r²SCAN run on hcp Zn (P63/mmc) finished: resistivity from phonons at 300 K (in the basal plane) = 5.534 μΩ cm, resistivity from phonons at 300 K (along c) = 5.426 μΩ cm, electron-phonon coupling constant λ = 0.379, electrons' mean free path at 300 K = 18.70 nm [experiment: resistivity = 5.83 μΩ cm (hcp, in the basal plane, 298 K), resistivity = 5.83 μΩ cm (single crystal, along c, 273 K), electron–phonon coupling constant = 0.38 (hcp)]
GGA-PBEsol run on Pd, ε_[001] = -1.2%, uniaxial finished: resistivity from phonons at 300 K (in the basal plane) = 8.088 μΩ cm, resistivity from phonons at 300 K (along c) = 8.310 μΩ cm, electron-phonon coupling constant λ = 0.344, electrons' mean free path at 300 K = 7.570 nm [experiment: unstrained Pd (Fm-3m): resistivity = 10.8 μΩ cm (bulk value)]